Task: estimate the r2SCAN result for cubic Mo3V (#225).
Answer: magnetic moment per formula unit 0.00 μB

Task: estimate the vdW-DF-cx result for fluorite UO2.
Answer: magnetic moment 2.00 μB/formula unit

Task: estimate the r2SCAN result for rhombohedral Mn4CaSe8 (#166).
Answer: total magnetic moment per formula unit 14.00 μB

Task: estimate the r²SCAN+rVV10 result for monoclinic Re2O7 (#12).
Answer: total magnetic moment 0.00 μB/formula unit

Task: estimate the r2SCAN result for orthorhombic KGe2SiP3 (#26).
Answer: magnetic moment 0.00 μB/formula unit

Q: What does optB86b-vdW give for tetragonal NiMnBr4 (#125) (remark: another spin order may be lower)?
A: The magnetic moment is 3.0 μB per formula unit.

Q: What does r²SCAN+U give for cubic Pd4Co3SrO12 (#204)?
A: The magnetic moment per formula unit is 0.00 μB.

Task: estimate the r²SCAN+rVV10 result for tetragonal Bi3Sr9N2 (#123).
Answer: total magnetic moment per formula unit 0.00 μB